With r²SCAN+rVV10, we obtain for a R$\bar{3}$m KSmS$_{2}$ (10$\bar{1}$4)/R$\bar{3}$m LiRhO$_{2}$ (10$\bar{1}$4) stack a work of separation (WoS) of 1.11 J m⁻², a shortest interfacial contact distance of 2.41 Å and a potential step due to the interface dipole of -0.37 eV.
Calculations on the (100) monoclinic Ca$_{3}$Si$_{8}$P$_{14}$ surface (P2$_{1}$/c) (outermost layer P, subsurface P, P and 2 Si, from the bulk band edges) with HSE yield a conduction band minimum below the vacuum level of 3.97 eV.
With r²SCAN, we obtain for Sc4BiSe3 (Pmmm) a lattice parameter a of 3.945 Å, a b-axis length of 5.636 Å and a c-axis length of 7.952 Å.
Calculations on the (101) tetragonal Au$_{2}$ZnAt$_{4}$ surface (I$\bar{4}$2m) (5.7 Å thick film) with HSE yield a conduction band minimum below the vacuum level of 2.70 eV.
With DFT-LDA, we obtain for Ge3Se2S (P-1) (remark: doubtful: it includes the strain energy of another functional's geometry) a ΔH$_{mix}$ relative to GeSe (R$\bar{3}$m) and GeS (R$\bar{3}$m) of 0.737 meV atom⁻¹.
With r²SCAN, we obtain for the (01-15) surface of Zr3B4N (R-3m) a work function φ of 3.44 eV.
With r²SCAN+D4, we obtain for monoclinic VSCl (C2/m) a magnetization M of 0.67 μB/atom.
With r²SCAN, we obtain for YCuAgSi2 (I-4m2) an unscreened Drude plasma frequency ħω_p of 4.58 eV, a smallest eigenvalue of the unscreened plasma frequency tensor of 4.31 eV, a position of the lowest plasmon resonance of 15.39 eV, an interband absorption onset energy of 0.37 eV, a total solar absorptance of an opaque surface of 46 % and a daylight transmission at 10 nm thickness of 31 %.
Calculations on tetragonal MgAgAu$_{2}$ (I4/mmm) with PBEsol + spin-orbit coupling yield an energy below which phonons contribute half of the electrical resistivity at 77 K of 8.4 meV.
Calculations on tetragonal GaMoO$_{4}$ (I4$_{1}$md) with r²SCANh yield a heat of formation of -2.04 eV/atom.
Calculations on tetragonal LaNiGe$_{3}$ (I4mm) with r²SCAN yield a V$_{zz}$ at the La nucleus of 0.22 ×10²¹ V/m², an EFG asymmetry (La) of 0.00, a magnitude of e²qQ/h at the La site of 1.08 MHz, a highest zero-field quadrupole resonance frequency of the La nuclei of 0.231 MHz, a V$_{zz}$ at the Ni nucleus of -1.51 ×10²¹ V/m² and an EFG asymmetry (Ni) of 0.00.
With r²SCAN+rVV10, we obtain for orthorhombic Rb$_{3}$FeS$_{3}$ (Cmce) a heat of formation of -1.19 eV/atom.
Calculations on CdCl2-type cobaltous chloride with r²SCAN+U+rVV10 yield a Pugh ratio (K/G) of 1.89, a longitudinal speed of sound of 3.73 km/s, a transverse acoustic velocity of 2.08 km/s, a Debye velocity of 2.31 km/s, a Debye temperature of 250 K and a minimal lattice thermal conductivity (k$_{min}$) of 0.58 W/m-K.
With G0W0+BSE, we obtain for cubic Zr$_{3}$TiO$_{8}$ (P$\bar{4}$3m) an E$_{b}$ (lowest direct exciton) of 0.572 eV, an optical gap (lowest bright exciton) of 4.840 eV and a n at 589 nm including e–h interaction of 2.333.
Calculations on MnFe (P4/nmm) with r²SCAN yield an average Bader volume per Mn atom of 13.2 Å³ and an average Bader volume per Fe atom of 13.1 Å³.
With r²SCAN+U, we obtain for monoclinic MnV$_{4}$O$_{12}$ (C2) a m$_{h}$* (18° from a*) of 11 m0.